DFT results

PET-MAD-S 1.6+D3(BJ) (machine-learned potential) gives SrCdF4 (I4_1/a, no. 88) (remark: doubtful) a unit cell volume (24 atoms) of 344.8 Å³.